First-principles data

## Sn3GeO8 [Immm]
DFT (PBE) results
energy of mixing ΔE_mix (reference states: SnO2 and GeO2, both in space group P42/mnm): 29.18 meV/atom